{"compound": "LiAl₂F₇", "space_group": "C2/c", "method": "r2SCAN meta-GGA", "optical dielectric constant calculated with r2SCAN": 1.97}
{"compound": "Ca₂Pt₃Ge₅", "space_group": "Ibam", "method": "r2SCAN meta-GGA", "minimum platinum–germanium bond distance d_min [angstrom]": 2.43, "minimum calcium–germanium bond distance d_min [angstrom]": 3.03}